First-principles data

tetragonal Hf<sub>2</sub>Ba<sub>3</sub>O<sub>7</sub> in No. 139, Hf antisite on the Ba site, site 4e at 0 0 0.19
functional: r²SCAN with HSE06 band edges
remark: further charges may be stable
number of unpaired electrons per defect of charge +2: 0.00
number of unpaired electrons per defect of charge +1: 1
number of unpaired electrons per defect of charge 0: 0.00

Na3Ag2Sn4 in C2/m
functional: r2SCAN
atomic volume: 25 Å^3/atom

tetragonal cadmium silicon phosphide in No. 122
functional: r²SCAN with independent particles and HSE06's gap, where absorption reaches 1 per μm
remark: 0.71 eV above the gap
E(α = 1 μm⁻¹): 2.69 eV

cubic Al<sub>18</sub>Ta<sub>2</sub>Mg<sub>3</sub> in No. 227
functional: r2SCAN
plasma frequency ω<sub>p</sub>: 2.38 eV
v<sub>F</sub>,rms: 3.45 ×10⁵ m/s
product of electrical resistivity ρ and carrier mean free path λ: 33.1 ×10⁻¹⁶ Ω m²

tetragonal Zn<sub>5</sub>PdPt<sub>4</sub> in No. 123
functional: PBEsol
c<sub>33</sub>: 230.8 GPa
c<sub>44</sub>: 88.04 GPa
Voigt-Reuss-Hill Poisson ratio ν<sub>VRH</sub>: 0.339
longitudinal sound speed in the polycrystalline material: 4.476 km s⁻¹
v<sub>t</sub> (polycrystal): 2.211 km s⁻¹
Debye temperature from elastic constants: 307.3 K

orthorhombic NpO<sub>5</sub>C in No. 44
functional: HSE06
calculated direct band gap: 3.54 eV

La12Rh2Ir5 in C2/m, 193Ir Mössbauer spectrum
functional: r2SCAN
average isomer shift relative to Ir metal: 3.21 mm/s

monoclinic Cu<sub>2</sub>Y<sub>2</sub>O<sub>5</sub> in No. 12
functional: r2SCAN
electron density-of-states effective mass: 9.7 m0
conduction band effective density of states N<sub>c</sub> at 300 K: 7.6e+20 per cm³
energy separation to the next conduction band of the same spin: 0.84 eV
hole effective mass: 1.0 m0
hole density-of-states effective mass: 3.4 m0
effective density of states for holes at T = 300 K: 1.6e+20 per cm³

rhombohedral InCdAsS in No. 160
functional: HSE06 + SOC
σ/τ at zero doping and T = 600 K: 0.0011 ×10¹⁸ per Ω m s
σ/τ at zero doping and T = 900 K: 0.027 ×10¹⁸ per Ω m s

monoclinic Mn<sub>5</sub>NiO<sub>12</sub> in No. 12
functional: r²SCAN+U+rVV10
bulk elastic modulus: 80 GPa

tetragonal PtCs<sub>4</sub>S in No. 123
functional: r2SCAN
in-plane (ab) electron effective mass: 0.41 m0
m<sub>e</sub>*[001]: 0.47 m0

monoclinic Rh<sub>2</sub>La<sub>6</sub>O in No. 14
functional: r2SCAN
resistivity × MFP, worst axis: 44.5 ×10⁻¹⁶ Ω m²
current spin polarization: 6 %

monoclinic Ga<sub>2</sub>SrAs<sub>2</sub>(210) surface in No. 10, Ga-terminated, with 2 Ga beneath
functional: r2SCAN
Δz of surface Ga (positive away from the slab center): -0.63 Å

Fe2Co3Si in P-3m1, (10-13) surface
functional: r2SCAN
E<sub>vac</sub> − E<sub>F</sub>: 4.7 eV

hexagonal Ag<sub>2</sub>Ba in No. 191
functional: r2SCAN
rate of change of the top mode's frequency with pressure: 5.1 cm-1/GPa
γ<sub>i</sub> of the highest-frequency mode: 1.40
minimum mode Grüneisen parameter for frequencies at or above 50 cm-1: 0.8
elastic bulk modulus: 34 GPa

tetragonal MoTaO<sub>4</sub> in No. 109
functional: r²SCAN+U
maximum phonon frequency: 836 cm^-1
average phonon frequency: 357 cm^-1
Debye temperature from the first moment of the phonon density of states: 684 K
max. phononic bandgap width: 23 cm^-1
zero-point energy: 66.3 meV/atom
specific isochoric heat capacity c<sub>v</sub> at T = 298 K: 0.336 kJ/(kg K)